Computed values

alpha-cristobalite silica by r²SCAN (remark: signs depend on the cell's orientation) -> piezoelectric stress constant (e14) 0.01 C m⁻²
Nb3O5 (space group Cc) by PBEsol+U (remark: signs depend on the cell's orientation) -> piezoelectric stress constant (e31) 0.33 C m⁻², piezoelectric stress constant (e32) 0.23 C m⁻², piezoelectric stress constant (e33) 0.23 C m⁻², piezoelectric stress constant (e35) 0.22 C m⁻²
Mg4MnTe4S (space group I-4) by r²SCAN+rVV10 and HSE06 (remark: signs depend on the cell's orientation) -> piezoelectric stress constant (e14) 0.12 C m⁻², piezoelectric stress constant (e15) 0.10 C m⁻², piezoelectric stress constant (e31) 0.10 C m⁻², piezoelectric stress constant (e36) 0.12 C m⁻²
V6O5F19 (space group Cm) by r²SCAN+U+rVV10 and HSE06 (remark: signs depend on the cell's orientation) -> piezoelectric stress constant (e11) 0.55 C m⁻², piezoelectric stress constant (e12) 0.04 C m⁻², piezoelectric stress constant (e13) 0.33 C m⁻², piezoelectric stress constant (e15) 2.00 C m⁻², piezoelectric stress constant (e24) -0.08 C m⁻², piezoelectric stress constant (e26) 0.01 C m⁻²
Na3Eu(CO3)3 (space group Ama2) by r²SCAN and HSE06 (remark: signs depend on the cell's orientation) -> piezoelectric stress constant (e15) -0.10 C m⁻², piezoelectric stress constant (e24) -0.20 C m⁻², piezoelectric stress constant (e31) -0.19 C m⁻², piezoelectric stress constant (e32) -0.28 C m⁻², piezoelectric stress constant (e33) 0.05 C m⁻²
Sn2SeS3 (space group Cm) by r²SCAN+rVV10 and r²SCAN (remark: signs depend on the cell's orientation) -> piezoelectric stress constant (e31) -0.01 C m⁻², piezoelectric stress constant (e32) 0.06 C m⁻², piezoelectric stress constant (e33) -0.08 C m⁻², piezoelectric stress constant (e35) 0.01 C m⁻²